DFT (r2SCAN) predicts that YTa₂CrC₄ in No. 63 has a (ρλ)_max (worst transport axis) of 55.4 ×10⁻¹⁶ Ω m².
DFT (r2SCAN) predicts that Sc₄Co₃Pt in No. 166 has a (ρλ)_max (worst transport axis) of 15.8 ×10⁻¹⁶ Ω m² and a transport spin polarization of 67 %.
DFT (r2SCAN) predicts that Cu₂PdGe in No. 119 has a (ρλ)_max (worst transport axis) of 8.61 ×10⁻¹⁶ Ω m².
DFT (r2SCAN) predicts that HfCrMn in Imma has a (ρλ)_max (worst transport axis) of 17.2 ×10⁻¹⁶ Ω m² and a transport spin polarization of -11 %.
DFT (r2SCAN) gives Pd₅Ge in No. 12 a (ρλ)_max (worst transport axis) of 13.9 ×10⁻¹⁶ Ω m².
DFT (r2SCAN) gives Sr2Pd5Zn5 in Pmmm a (ρλ)_max (worst transport axis) of 25.3 ×10⁻¹⁶ Ω m².
DFT (r2SCAN) predicts that ZrV₆P₄ in No. 187 has a (ρλ)_max (worst transport axis) of 34.8 ×10⁻¹⁶ Ω m² and a transport spin polarization of 14 %.
DFT (r2SCAN) predicts that Ca₄Al₅Si₆ in No. 36 has a (ρλ)_max (worst transport axis) of 96.5 ×10⁻¹⁶ Ω m².
DFT (r2SCAN) gives Ba₂Pt₄AuIn₃ in No. 115 a (ρλ)_max (worst transport axis) of 35.7 ×10⁻¹⁶ Ω m².
DFT (r2SCAN) predicts that U₃NpOs₂ in No. 8 has a (ρλ)_max (worst transport axis) of 36.3 ×10⁻¹⁶ Ω m².
DFT (r2SCAN) gives ScIn2 in Cmmm a (ρλ)_max (worst transport axis) of 23.3 ×10⁻¹⁶ Ω m².
DFT (r2SCAN) gives Fe₁₂As₅ in No. 155 a (ρλ)_max (worst transport axis) of 58.2 ×10⁻¹⁶ Ω m² and a transport spin polarization of 41 %.